{"formula": "Cu2NbO3", "sg": "Pca21", "xc": "DFT (r2SCAN)", "remark": "the magnetic order is undecided", "magnetic moment per atom [Bohr magnetons per atom]": 0.05}
{"formula": "RbNaTiO3", "sg": "C2/c", "xc": "hybrid DFT (HSE06)", "magnetic moment per atom [Bohr magnetons per atom]": 0.00}
{"formula": "Rb2CdGeS4", "sg": "Pca21, No. 29", "xc": "r2SCAN+rVV10", "magnetic moment per atom [Bohr magnetons per atom]": 0.00}
{"formula": "Tl3Np2VSe6", "sg": "C2/m, No. 12", "xc": "r2SCAN+rVV10", "magnetic moment per atom [Bohr magnetons per atom]": 0.83}
{"formula": "Mn2Co4SiGe", "sg": "P4/mmm, No. 123", "case": "1 + 1 superlattice", "xc": "DFT (LDA)", "magnetic moment per atom [Bohr magnetons per atom]": 1.25}
{"formula": "ScMnPb", "sg": "P4/nmm, No. 129", "xc": "HISS", "magnetic moment per atom [Bohr magnetons per atom]": 1.30}
{"formula": "AgScO2", "sg": "Pna21, No. 33", "xc": "DFT (r2SCAN)", "magnetic moment per atom [Bohr magnetons per atom]": 0.00}
{"formula": "C11H13CuN5O4", "sg": "P-1, No. 2", "xc": "r2SCAN+rVV10", "magnetic moment per atom [Bohr magnetons per atom]": 0.00}